Calculated properties

When Ag3Mg4Mo6O24 (space group P-1) is calculated with r2SCAN (remark: metallic, and in good metals electrons carry most of the heat), the bulk over shear modulus is 2.52, the longitudinal sound speed is 4.83 km/s, the transverse sound speed is 2.46 km/s, the mean sound speed is 2.76 km/s, the Debye temperature is 337 K and the minimum lattice thermal conductivity is 0.91 W/(m K).
We ran PBEsol + SOC on Ta8Rh (space group I4/mmm) and found that its superconducting gap is 0.11 meV, its London penetration depth is 47 nm, its coherence length is 620 nm, its Sommerfeld coefficient with phonon enhancement is 24 mJ/(K² mol of formula units), its states of both spins at Fermi level is 0.78 per eV per atom and its plasma energy is 5.1 eV.